| Crystal | Symmetry | Theory | Total magnetic moment per atom [μ_B/atom] |
|---|---|---|---|
| ThIr₃B₂ | P6/mmm | r2SCAN meta-GGA | 0.03 |